Simulation summary

* Pm-3m NdHg(100) on Fd-3m ZnGa2O4(100): r²SCAN+rVV10 shortest distance across the interface 2.21 Å
* Ba2TiSi2O8(100) covered by TaS2(0001): r²SCAN+rVV10 shortest distance across the interface 1.68 Å, interfacial dipole 2.21 eV